- rhombohedral LaYSb₂ (R3̄m, rhombohedral): r²SCAN+rVV10 ħω_p 1.62 eV, r.m.s. Fermi speed 5.66 ×10⁵ m/s, product of resistivity and mean free path 108 ×10⁻¹⁶ Ω m²
- orthorhombic Y₃Ir₂Zn₉ (Immm, orthorhombic): r2SCAN ħω_p 3.57 eV, r.m.s. Fermi speed 3.76 ×10⁵ m/s, product of resistivity and mean free path 16.4 ×10⁻¹⁶ Ω m², ωp,min 2.66 eV, Drude plasma energy (maximum over directions) 4.27 eV, ρλ along the most favorable axis 11.8 ×10⁻¹⁶ Ω m²
- Cs3NaU2Te6 (C2/m): r²SCAN+rVV10 ħω_p 0.36 eV, r.m.s. Fermi speed 1.19 ×10⁵ m/s, product of resistivity and mean free path 486 ×10⁻¹⁶ Ω m², ωp,min 0.05 eV, Drude plasma energy (maximum over directions) 0.50 eV, ρλ along the most favorable axis 259 ×10⁻¹⁶ Ω m²
- tetragonal CaLaPd₅Ga₂ (P4/mmm, tetragonal): r2SCAN ħω_p 4.13 eV, r.m.s. Fermi speed 6.22 ×10⁵ m/s, product of resistivity and mean free path 19.8 ×10⁻¹⁶ Ω m², ωp,min 3.84 eV, Drude plasma energy (maximum over directions) 4.26 eV, ρλ along the most favorable axis 18.1 ×10⁻¹⁶ Ω m²
- orthorhombic Ta₃Mn (Immm, orthorhombic): r2SCAN ħω_p 5.51 eV, r.m.s. Fermi speed 5.51 ×10⁵ m/s, product of resistivity and mean free path 9.64 ×10⁻¹⁶ Ω m², ωp,min 4.27 eV, Drude plasma energy (maximum over directions) 6.23 eV, ρλ along the most favorable axis 7.44 ×10⁻¹⁶ Ω m²
- orthorhombic Zr₆SnSb (Amm2, orthorhombic): r2SCAN ħω_p 2.81 eV, r.m.s. Fermi speed 3.12 ×10⁵ m/s, product of resistivity and mean free path 20.9 ×10⁻¹⁶ Ω m², ωp,min 2.36 eV, Drude plasma energy (maximum over directions) 3.08 eV, ρλ along the most favorable axis 18.5 ×10⁻¹⁶ Ω m²
- tetragonal K₈PbTe₆ (I4̄2m, tetragonal): r²SCAN+rVV10 ħω_p 2.20 eV, r.m.s. Fermi speed 4.70 ×10⁵ m/s, product of resistivity and mean free path 93.6 ×10⁻¹⁶ Ω m², ωp,min 0.62 eV, Drude plasma energy (maximum over directions) 3.71 eV, ρλ along the most favorable axis 48.5 ×10⁻¹⁶ Ω m²
- hexagonal PuNiGa (P6̄2m, hexagonal): r2SCAN ħω_p 1.29 eV, r.m.s. Fermi speed 1.15 ×10⁵ m/s, product of resistivity and mean free path 44.7 ×10⁻¹⁶ Ω m², ωp,min 0.92 eV, Drude plasma energy (maximum over directions) 1.82 eV, ρλ along the most favorable axis 25.6 ×10⁻¹⁶ Ω m²
- orthorhombic Tb₂FeC₄ (Ibam, orthorhombic): r2SCAN ħω_p 0.62 eV, r.m.s. Fermi speed 2.17 ×10⁵ m/s, product of resistivity and mean free path 302 ×10⁻¹⁶ Ω m², ωp,min 0.46 eV, Drude plasma energy (maximum over directions) 0.82 eV, ρλ along the most favorable axis 184 ×10⁻¹⁶ Ω m²
- cubic HfTiMoNi (F4̄3m, cubic): r2SCAN ħω_p 3.30 eV, r.m.s. Fermi speed 3.71 ×10⁵ m/s, product of resistivity and mean free path 17.8 ×10⁻¹⁶ Ω m²
- cubic ZrCo₄Rh (F4̄3m, cubic): r2SCAN ħω_p 3.06 eV, r.m.s. Fermi speed 2.93 ×10⁵ m/s, product of resistivity and mean free path 19.2 ×10⁻¹⁶ Ω m², degree of spin polarization of the current 63 %
- tetragonal InGaBi (I4mm, tetragonal): r²SCAN+rVV10 ħω_p 8.88 eV, r.m.s. Fermi speed 12.7 ×10⁵ m/s, product of resistivity and mean free path 8.50 ×10⁻¹⁶ Ω m², ωp,min 8.06 eV, Drude plasma energy (maximum over directions) 9.27 eV, ρλ along the most favorable axis 7.78 ×10⁻¹⁶ Ω m²
- monoclinic Y₆SnP₂S₃ (C2/m, monoclinic): r2SCAN ħω_p 3.73 eV, r.m.s. Fermi speed 6.36 ×10⁵ m/s, product of resistivity and mean free path 24.2 ×10⁻¹⁶ Ω m², ωp,min 3.49 eV, Drude plasma energy (maximum over directions) 3.92 eV, ρλ along the most favorable axis 22.6 ×10⁻¹⁶ Ω m²
- tetragonal PdPt₂Ag (P4/mmm, tetragonal): r2SCAN ħω_p 6.51 eV, r.m.s. Fermi speed 5.05 ×10⁵ m/s, product of resistivity and mean free path 6.79 ×10⁻¹⁶ Ω m², ωp,min 6.03 eV, Drude plasma energy (maximum over directions) 6.74 eV, ρλ along the most favorable axis 6.51 ×10⁻¹⁶ Ω m²
- tetragonal Sr₂AgAu₄Si₃ (P4̄m2, tetragonal): r2SCAN ħω_p 4.67 eV, r.m.s. Fermi speed 7.14 ×10⁵ m/s, product of resistivity and mean free path 17.0 ×10⁻¹⁶ Ω m², ωp,min 4.01 eV, Drude plasma energy (maximum over directions) 4.96 eV, ρλ along the most favorable axis 14.8 ×10⁻¹⁶ Ω m²
- tetragonal Co₄NiIn₅ (P4/mmm, tetragonal): r2SCAN ħω_p 3.37 eV, r.m.s. Fermi speed 3.54 ×10⁵ m/s, product of resistivity and mean free path 17.8 ×10⁻¹⁶ Ω m², ωp,min 3.23 eV, Drude plasma energy (maximum over directions) 3.65 eV, ρλ along the most favorable axis 17.0 ×10⁻¹⁶ Ω m²
- tetragonal ZnInGa₃ (I4mm, tetragonal): r2SCAN ħω_p 7.70 eV, r.m.s. Fermi speed 12.0 ×10⁵ m/s, product of resistivity and mean free path 10.5 ×10⁻¹⁶ Ω m², ωp,min 5.92 eV, Drude plasma energy (maximum over directions) 8.44 eV, ρλ along the most favorable axis 8.93 ×10⁻¹⁶ Ω m²
- tetragonal Mg₃Pd₁₂Al (P4/mmm, tetragonal): r2SCAN ħω_p 4.64 eV, r.m.s. Fermi speed 3.76 ×10⁵ m/s, product of resistivity and mean free path 10.4 ×10⁻¹⁶ Ω m², ωp,min 4.33 eV, Drude plasma energy (maximum over directions) 4.80 eV, ρλ along the most favorable axis 10.0 ×10⁻¹⁶ Ω m²
- trigonal Ti₃VGa₂C₂ (P3m1, trigonal): r2SCAN ħω_p 3.06 eV, r.m.s. Fermi speed 3.28 ×10⁵ m/s, product of resistivity and mean free path 20.9 ×10⁻¹⁶ Ω m², ωp,min 2.39 eV, Drude plasma energy (maximum over directions) 3.34 eV, ρλ along the most favorable axis 17.4 ×10⁻¹⁶ Ω m²
- rhombohedral Ba₄RhRe₂O₁₂ (R3m, rhombohedral): r2SCAN ħω_p 0.36 eV, r.m.s. Fermi speed 0.64 ×10⁵ m/s, product of resistivity and mean free path 250 ×10⁻¹⁶ Ω m², ωp,min 0.30 eV, Drude plasma energy (maximum over directions) 0.39 eV, ρλ along the most favorable axis 219 ×10⁻¹⁶ Ω m²
- orthorhombic Ca₃Mg₉Zn₂ (Immm, orthorhombic): r2SCAN ħω_p 5.04 eV, r.m.s. Fermi speed 6.65 ×10⁵ m/s, product of resistivity and mean free path 13.8 ×10⁻¹⁶ Ω m², ωp,min 4.37 eV, Drude plasma energy (maximum over directions) 5.52 eV, ρλ along the most favorable axis 12.3 ×10⁻¹⁶ Ω m²
- tetragonal Mn₂Au (I4/mmm, tetragonal): r2SCAN ħω_p 4.41 eV, r.m.s. Fermi speed 6.92 ×10⁵ m/s, product of resistivity and mean free path 18.3 ×10⁻¹⁶ Ω m², ωp,min 2.13 eV, Drude plasma energy (maximum over directions) 5.18 eV, ρλ along the most favorable axis 13.4 ×10⁻¹⁶ Ω m²
- trigonal AgTa₂S₄ (P3̄m1, trigonal): r²SCAN+rVV10 ħω_p 2.71 eV, r.m.s. Fermi speed 4.02 ×10⁵ m/s, product of resistivity and mean free path 27.3 ×10⁻¹⁶ Ω m², ωp,min 0.49 eV, Drude plasma energy (maximum over directions) 3.30 eV, ρλ along the most favorable axis 18.4 ×10⁻¹⁶ Ω m²
- TaPd2Au6 (C2/m): r2SCAN ħω_p 3.65 eV, r.m.s. Fermi speed 3.80 ×10⁵ m/s, product of resistivity and mean free path 16.0 ×10⁻¹⁶ Ω m², ωp,min 3.50 eV, Drude plasma energy (maximum over directions) 3.80 eV, ρλ along the most favorable axis 14.6 ×10⁻¹⁶ Ω m²
- La2PdGa10 (I4/mmm): r2SCAN ħω_p 3.36 eV, r.m.s. Fermi speed 5.74 ×10⁵ m/s, product of resistivity and mean free path 28.2 ×10⁻¹⁶ Ω m², ωp,min 2.30 eV, Drude plasma energy (maximum over directions) 3.78 eV, ρλ along the most favorable axis 23.3 ×10⁻¹⁶ Ω m²
- monoclinic PuFeAl (C2/m, monoclinic): r2SCAN ħω_p 2.69 eV, r.m.s. Fermi speed 2.75 ×10⁵ m/s, product of resistivity and mean free path 21.8 ×10⁻¹⁶ Ω m², ωp,min 2.08 eV, Drude plasma energy (maximum over directions) 3.09 eV, ρλ along the most favorable axis 14.6 ×10⁻¹⁶ Ω m²
- ScCoIr2B (P4/mmm): r2SCAN ħω_p 3.52 eV, r.m.s. Fermi speed 4.67 ×10⁵ m/s, product of resistivity and mean free path 20.3 ×10⁻¹⁶ Ω m², ωp,min 2.72 eV, Drude plasma energy (maximum over directions) 4.72 eV, ρλ along the most favorable axis 12.9 ×10⁻¹⁶ Ω m²
- YAuSi (P63/mmc): r2SCAN ħω_p 3.57 eV, r.m.s. Fermi speed 4.65 ×10⁵ m/s, product of resistivity and mean free path 21.2 ×10⁻¹⁶ Ω m², ωp,min 3.05 eV, Drude plasma energy (maximum over directions) 3.80 eV, ρλ along the most favorable axis 20.5 ×10⁻¹⁶ Ω m²
- orthorhombic CoNiP (Pnma, orthorhombic): r2SCAN ħω_p 2.30 eV, r.m.s. Fermi speed 2.62 ×10⁵ m/s, product of resistivity and mean free path 26.5 ×10⁻¹⁶ Ω m², ωp,min 2.26 eV, Drude plasma energy (maximum over directions) 2.37 eV, ρλ along the most favorable axis 24.5 ×10⁻¹⁶ Ω m²
- rhombohedral YFeCo₂ (R3̄m, rhombohedral): r2SCAN ħω_p 3.02 eV, r.m.s. Fermi speed 2.89 ×10⁵ m/s, product of resistivity and mean free path 18.2 ×10⁻¹⁶ Ω m², ωp,min 2.76 eV, Drude plasma energy (maximum over directions) 3.14 eV, ρλ along the most favorable axis 17.5 ×10⁻¹⁶ Ω m²
- rhombohedral Hf₂GaC (R3m, rhombohedral): r2SCAN ħω_p 4.16 eV, r.m.s. Fermi speed 7.11 ×10⁵ m/s, product of resistivity and mean free path 20.6 ×10⁻¹⁶ Ω m², ωp,min 1.66 eV, Drude plasma energy (maximum over directions) 4.95 eV, ρλ along the most favorable axis 14.6 ×10⁻¹⁶ Ω m²
- Nb5VRu4 (C2/m): r2SCAN ħω_p 3.51 eV, r.m.s. Fermi speed 3.36 ×10⁵ m/s, product of resistivity and mean free path 15.0 ×10⁻¹⁶ Ω m², ωp,min 2.46 eV, Drude plasma energy (maximum over directions) 4.79 eV, ρλ along the most favorable axis 7.88 ×10⁻¹⁶ Ω m²